DFT results

NaAg5F8 [C2] was studied in r²SCAN, where its electron density of states mass equals 9.6 m_e, its effective density of conduction states at 300 K equals 7.5e+20 per cm³, its distance to the next conduction band of its spin equals 2.11 eV, its hole mass equals 5.1 m_e, its hole density of states mass equals 5.9 m_e and its effective density of valence states at 300 K equals 3.6e+20 per cm³. orthorhombic Mn₂O(PO₄) [Pnnm, orthorhombic] was studied in r2SCAN+U, where its electron density of states mass equals 4.2 m_e, its effective density of conduction states at 300 K equals 2.1e+20 per cm³, its distance to the next conduction band of its spin equals 0.07 eV, its hole mass equals 2.9 m_e, its hole density of states mass equals 4.9 m_e and its effective density of valence states at 300 K equals 2.8e+20 per cm³. monoclinic Na₂In₂SiS₆ [Cc, monoclinic] was studied in r²SCAN, where its electron density of states mass equals 0.41 m_e, its effective density of conduction states at 300 K equals 6.6e+18 per cm³, its distance to the next conduction band equals 0.49 eV, its hole mass equals 3.5 m_e, its hole density of states mass equals 5.1 m_e and its effective density of valence states at 300 K equals 2.9e+20 per cm³. Mg2InAlF8 [C2/m] was studied in r²SCAN, where its electron density of states mass equals 1.7 m_e, its effective density of conduction states at 300 K equals 5.5e+19 per cm³, its distance to the next conduction band equals 1.09 eV, its hole mass equals 1.9 m_e, its hole density of states mass equals 3.8 m_e and its effective density of valence states at 300 K equals 1.9e+20 per cm³. Within r²SCAN, orthorhombic LuCuB₅O₁₀ [Ibam, orthorhombic] is found to have an electron density of states mass of 15 m_e, an effective density of conduction states at 300 K of 1.4e+21 per cm³, a distance to the next conduction band of its spin of 0.00 eV, a distance to the conduction bottom of the other spin of 3.26 eV, a hole mass of 7.9 m_e and a hole density of states mass of 4.5 m_e. Within r2SCAN+U, trigonal KZnCrF₆ [P3̄1c, trigonal] is found to have an electron density of states mass of 19 m_e, an effective density of conduction states at 300 K of 2e+21 per cm³, a distance to the next conduction band of its spin of 0.00 eV, a distance to the conduction bottom of the other spin of 0.68 eV, a hole density of states mass of 24 m_e and an effective density of valence states at 300 K of 3e+21 per cm³. Within r²SCAN, orthorhombic Ra₂In₂O₅ [Ima2, orthorhombic] is found to have an electron density of states mass of 0.23 m_e, an effective density of conduction states at 300 K of 2.7e+18 per cm³, a distance to the next conduction band of 2.62 eV, a hole mass of 0.78 m_e, a hole density of states mass of 1.9 m_e and an effective density of valence states at 300 K of 6.4e+19 per cm³. AgMg2WO6 [P1] was studied in r²SCAN, where its electron density of states mass equals 2.4 m_e, its effective density of conduction states at 300 K equals 9.6e+19 per cm³, its distance to the next conduction band of its spin equals 2.56 eV, its distance to the conduction bottom of the other spin equals 2.53 eV, its hole mass equals 2.1 m_e and its hole density of states mass equals 1.7 m_e. hexagonal Sr₄OCl₆ [P6₃mc, hexagonal] was studied in r2SCAN+rVV10, where its electron density of states mass equals 0.40 m_e, its effective density of conduction states at 300 K equals 6.3e+18 per cm³, its distance to the next conduction band equals 0.58 eV, its hole mass equals 8.7 m_e, its hole density of states mass equals 12 m_e and its effective density of valence states at 300 K equals 1.1e+21 per cm³. monoclinic Na₂CuF₄ [P2₁/c, monoclinic] was studied in r²SCAN, where its electron density of states mass equals 31 m_e, its effective density of conduction states at 300 K equals 4.3e+21 per cm³, its distance to the next conduction band of its spin equals 0.00 eV, its hole density of states mass equals 32 m_e, its effective density of valence states at 300 K equals 4.6e+21 per cm³ and its distance to the next valence band of its spin equals 0.00 eV. Hg3UTe2Br6 [C2/m] was studied in r2SCAN+U, where its electron density of states mass equals 5.5 m_e, its effective density of conduction states at 300 K equals 3.2e+20 per cm³, its distance to the next conduction band of its spin equals 0.02 eV, its distance to the conduction bottom of the other spin equals 0.10 eV, its hole mass equals 3.5 m_e and its hole density of states mass equals 3.3 m_e. triclinic C₄H₄ClCuN₂S [P1̄, triclinic] was studied in r2SCAN+rVV10, where its electron density of states mass equals 7.8 m_e, its effective density of conduction states at 300 K equals 5.5e+20 per cm³, its distance to the next conduction band equals 0.21 eV, its hole mass equals 26 m_e, its hole density of states mass equals 12 m_e and its effective density of valence states at 300 K equals 1e+21 per cm³. Within r2SCAN+rVV10, triclinic C₇H₁₁MnN₅O₇ [P1̄, triclinic] is found to have an electron density of states mass of 14 m_e, an effective density of conduction states at 300 K of 1.3e+21 per cm³, a distance to the next conduction band of its spin of 0.06 eV, a hole density of states mass of 21 m_e, an effective density of valence states at 300 K of 2.5e+21 per cm³ and a distance to the next valence band of its spin of 0.18 eV. Within r²SCAN, LaScO3 [P63/mmc] is found to have an electron density of states mass of 4.2 m_e, an effective density of conduction states at 300 K of 2.2e+20 per cm³, a distance to the next conduction band of 0.00 eV, a hole mass of 2.3 m_e, a hole density of states mass of 9.3 m_e and an effective density of valence states at 300 K of 7.1e+20 per cm³. Within r2SCAN+rVV10, monoclinic CaLaAuTe₃ [P2₁/m, monoclinic] is found to have an electron density of states mass of 0.47 m_e, an effective density of conduction states at 300 K of 8.1e+18 per cm³, a distance to the next conduction band of 0.25 eV, a hole mass of 0.51 m_e, a hole density of states mass of 1.1 m_e and an effective density of valence states at 300 K of 3.1e+19 per cm³. monoclinic KAlGe₂O₆ [C2/c, monoclinic] was studied in r²SCAN, where its electron density of states mass equals 0.45 m_e, its effective density of conduction states at 300 K equals 7.5e+18 per cm³, its distance to the next conduction band equals 1.49 eV, its hole mass equals 6.8 m_e, its hole density of states mass equals 9.9 m_e and its effective density of valence states at 300 K equals 7.8e+20 per cm³. Ca4Bi6O13 [Amm2] was studied in r²SCAN, where its electron density of states mass equals 1.7 m_e, its effective density of conduction states at 300 K equals 5.7e+19 per cm³, its distance to the next conduction band equals 0.45 eV, its hole mass equals 1.4 m_e, its hole density of states mass equals 1.5 m_e and its effective density of valence states at 300 K equals 4.6e+19 per cm³. trigonal AlCrF₆ [P3̄1c, trigonal] was studied in r2SCAN+U, where its electron density of states mass equals 30 m_e, its effective density of conduction states at 300 K equals 4e+21 per cm³, its distance to the next conduction band of its spin equals 0.00 eV, its hole mass equals 40 m_e, its hole density of states mass equals 34 m_e and its effective density of valence states at 300 K equals 4.9e+21 per cm³. Within r2SCAN+rVV10, C14H10N2O4PtS4 [P-1] is found to have an electron density of states mass of 2.3 m_e, an effective density of conduction states at 300 K of 9e+19 per cm³, a distance to the next conduction band of 0.69 eV, a hole mass of 6.8 m_e, a hole density of states mass of 8.4 m_e and an effective density of valence states at 300 K of 6.1e+20 per cm³. monoclinic Ce₂VO₂Se₂ [C2/m, monoclinic] was studied in r²SCAN, where its electron density of states mass equals 4.5 m_e, its effective density of conduction states at 300 K equals 2.4e+20 per cm³, its distance to the next conduction band of its spin equals 0.06 eV, its distance to the conduction bottom of the other spin equals 0.08 eV, its hole mass equals 49 m_e and its hole density of states mass equals 20 m_e. Within r2SCAN+rVV10, SrAuSbTe3 [P21/m] is found to have an electron density of states mass of 0.59 m_e, an effective density of conduction states at 300 K of 1.1e+19 per cm³, a distance to the next conduction band of 0.26 eV, a hole mass of 0.72 m_e, a hole density of states mass of 2.1 m_e and an effective density of valence states at 300 K of 7.5e+19 per cm³. NaCu3TiTe4 [P-43m] was studied in r2SCAN+rVV10, where its electron density of states mass equals 3.9 m_e, its effective density of conduction states at 300 K equals 2e+20 per cm³, its distance to the next conduction band equals 0.14 eV, its hole mass equals 0.66 m_e, its hole density of states mass equals 1.6 m_e and its effective density of valence states at 300 K equals 5e+19 per cm³. Fe6OF11 [Amm2] was studied in r2SCAN+U, where its electron density of states mass equals 13 m_e, its effective density of conduction states at 300 K equals 1.2e+21 per cm³, its distance to the next conduction band of its spin equals 0.00 eV, its distance to the conduction bottom of the other spin equals 2.19 eV, its hole mass equals 18 m_e and its hole density of states mass equals 9.9 m_e. monoclinic Na₂LaAcS₄ [P2/m, monoclinic] was studied in r2SCAN+rVV10, where its electron density of states mass equals 0.82 m_e, its effective density of conduction states at 300 K equals 1.9e+19 per cm³, its distance to the next conduction band equals 0.07 eV, its hole mass equals 1.8 m_e, its hole density of states mass equals 6.2 m_e and its effective density of valence states at 300 K equals 3.9e+20 per cm³. Within r²SCAN, K2ZrTeO6 [Fm-3m] is found to have an electron density of states mass of 0.86 m_e, an effective density of conduction states at 300 K of 2e+19 per cm³, a distance to the next conduction band of 1.88 eV, a hole mass of 2.0 m_e, a hole density of states mass of 7.7 m_e and an effective density of valence states at 300 K of 5.4e+20 per cm³. Within r²SCAN, monoclinic NaLiAlF₅ [C2/c, monoclinic] is found to have an electron density of states mass of 0.61 m_e, an effective density of conduction states at 300 K of 1.2e+19 per cm³, a distance to the next conduction band of 3.09 eV, a hole mass of 8.5 m_e, a hole density of states mass of 8.5 m_e and an effective density of valence states at 300 K of 6.2e+20 per cm³. Within r²SCAN, monoclinic Ce₂O(CN₂)₂ [C2/c, monoclinic] is found to have an electron density of states mass of 13 m_e, an effective density of conduction states at 300 K of 1.1e+21 per cm³, a distance to the next conduction band of its spin of 0.00 eV, a distance to the conduction bottom of the other spin of 0.55 eV, a hole density of states mass of 28 m_e and an effective density of valence states at 300 K of 3.7e+21 per cm³. monoclinic SnIrSe [P2₁/c, monoclinic] was studied in r²SCAN, where its electron density of states mass equals 2.2 m_e, its effective density of conduction states at 300 K equals 8.4e+19 per cm³, its distance to the next conduction band equals 0.50 eV, its hole mass equals 0.39 m_e, its hole density of states mass equals 0.61 m_e and its effective density of valence states at 300 K equals 1.2e+19 per cm³. Within r2SCAN+U, monoclinic Mn₇V₅O₁₆ [P2₁/c, monoclinic] is found to have an electron density of states mass of 2.3 m_e, an effective density of conduction states at 300 K of 8.7e+19 per cm³, a distance to the next conduction band of its spin of 0.12 eV, a hole mass of 10 m_e, a hole density of states mass of 8.0 m_e and an effective density of valence states at 300 K of 5.7e+20 per cm³. triclinic RbCu₂HfCl₈ [P1̄, triclinic] was studied in r2SCAN+rVV10, where its electron density of states mass equals 9.6 m_e, its effective density of conduction states at 300 K equals 7.5e+20 per cm³, its distance to the next conduction band of its spin equals 2.29 eV, its hole mass equals 27 m_e, its hole density of states mass equals 13 m_e and its effective density of valence states at 300 K equals 1.1e+21 per cm³. Within r2SCAN+rVV10, Na2Ga2Te3Se [C2] is found to have an electron density of states mass of 0.24 m_e, an effective density of conduction states at 300 K of 2.9e+18 per cm³, a distance to the next conduction band of 0.72 eV, a hole mass of 0.55 m_e, a hole density of states mass of 0.57 m_e and an effective density of valence states at 300 K of 1.1e+19 per cm³. orthorhombic SnVF₄ [Cmmm, orthorhombic] was studied in r2SCAN+U, where its electron density of states mass equals 1.2 m_e, its effective density of conduction states at 300 K equals 3.2e+19 per cm³, its distance to the next conduction band of its spin equals 1.84 eV, its distance to the conduction bottom of the other spin equals 0.03 eV, its hole mass equals 4.7 m_e and its hole density of states mass equals 6.4 m_e.